## Al4Cu2Y in Pnma, no. 62
DFT-r2SCAN results
ħω_p (intraband, unscreened): 3.67 eV
smallest principal Drude plasma energy ħω_p: 2.41 eV
ħω of the lowest plasmon: 15.40 eV
solar absorptance at zero transmittance: 40 %
luminous transmittance of a 10 nm thick film: 15 %
width of the hyperbolic region: 0.00 eV

## BaF6Th in P-1, no. 2
DFT-r2SCAN results
F 2p orbital occupancy per atom: 5.6
mean energy of the filled fluorine 2p states measured from the valence band edge: -1.18 eV

## C5Ca2Ni3Sr2 in C2/m, no. 12
DFT-r2SCAN results
modulus of rigidity: 31.0 GPa
modulus of elasticity: 82.4 GPa
Poisson's ratio: 0.33
density ρ: 4.08 g/cm^3
bulk modulus: 79.0 GPa
universal anisotropy index A^U: 3.1

## CdMg6O8Zn in P4/mmm, no. 123, Li_Mg, 1a site (0, 0, 0), most favorable growth conditions for the defect
r2SCAN with HSE06 band edges results
defect formation energy of the 0 charge state for E_F at the valence band edge: 0.28 eV
defect formation energy of the -1 charge state for E_F at the valence band edge: 0.32 eV